DFT results

CrTe3Se8 (space group P-3m1)
functional: hybrid DFT (HSE06)
remark: another spin order may be lower
total spin moment per formula unit: 2.01 μB

rhombohedral LiZr5Ga3 (space group R-3c)
functional: DFT (r2SCAN)
total spin moment per formula unit: 0.00 μB